We ran r²SCAN on RhLiF₆ [R3̄] and found that its mean on site force constant (Li) is 39 N/m, its mean on site force constant (Rh) is 889 N/m and its mean on site force constant (F) is 149 N/m.
We ran HSE on Ni2CuGa [I4/mmm] and found that its lowest optical phonon at the zone centre (negative if imaginary) is 186.3 cm⁻¹.
When Zn₃Be₂Se₅ [R3m] is calculated with MACE-MPA-0 (machine-learned potential), the lowest optical phonon at the zone centre (negative if imaginary) is 40.52 cm⁻¹.
We ran r²SCAN+rVV10 on AlSrAs [Pnma] and found that its plasma frequency is 0.91 eV, its rms Fermi velocity is 3.64 ×10⁵ m/s, its resistivity times mean free path is 233 ×10⁻¹⁶ Ω m², its lowest plasma frequency is 0.74 eV, its highest plasma frequency is 1.15 eV and its resistivity times mean free path along best axis is 154 ×10⁻¹⁶ Ω m².